Simulation summary

crystal & symmetry & method & result \\
\hline
Sc$_6$WO$_{12}$ & R$\bar{3}$, rhombohedral & r²SCAN & conventional cell volume (hexagonal axes) 645.8 Å³; number of formula units Z 3; volume per atom 11.33 Å³ \\
ordered In$_{0.5}$Al$_{0.5}$As$_{0.25}$P$_{0.75}$ & P3m1, trigonal & PBEsol+SOC & unit cell volume 187.1 Å³; number of atoms in the cell 8 \\
PtCuAl$_2$ & Cmme, orthorhombic & r²SCAN & cell volume V 219.9 Å³; number of formula units Z 4 \\
Cs$_3$Cu$_4$Mn(SO$_4$)$_8$ & P1, triclinic & r2SCAN+U & unit cell volume (48 atoms) 707.0 Å³ \\
KAgZrTe$_3$ & Cmcm, orthorhombic & r²SCAN & cell volume V 744.2 Å³; number of formula units Z 4; volume per atom 31.01 Å³ \\
Mg$_3$BeTe$_4$ & I$\bar{4}$2m, tetragonal & r²SCAN & unit cell volume (16 atoms) 490.9 Å³ \\
Mo$_3$WS$_5$Se$_3$ & P3m1, trigonal & PBE+D3(BJ) & unit cell volume 218.0 Å³; number of formula units Z 1 \\
hcp Gd & - & r2SCAN0 & volume of the conventional unit cell 70.66 Å³; number of atoms in the cell 2; volume per atom 35.33 Å³ \\
SrRuAlO$_6$ & P312, trigonal & r²SCAN & unit cell volume (Z = 1) 116.8 Å³ \\
ErSi & Cmcm, orthorhombic & LAK & conventional cell volume (Z = 4) 169.0 Å³ \\
TaVSi$_2$ & R$\bar{3}$m, rhombohedral & PBE & volume of the unit cell (hexagonal axes) 189.6 Å³; number of atoms in the cell 12 \\
ScCoSn & P4/nmm & r²SCAN & cell volume 115.6 Å³; number of atoms in the cell 6 \\
K$_3$CrSe$_4$ & Fmm2, orthorhombic & r²SCAN & cell volume (32 atoms) 993.0 Å³ \\
LaLuAl$_2$O$_6$ & Pmc2$_1$, orthorhombic & r²SCAN & conventional cell volume (20 atoms) 210.2 Å³ \\
Sr$_2$LuIn$_3$O$_8$ & R$\bar{3}$m, rhombohedral & r²SCAN & cell volume V (hexagonal axes) 645.5 Å³; number of atoms in the cell 42 \\
Zr18FeCo4Si4 & Pm & PBE & volume of the conventional unit cell 514.9 Å³; number of atoms in the cell 27 \\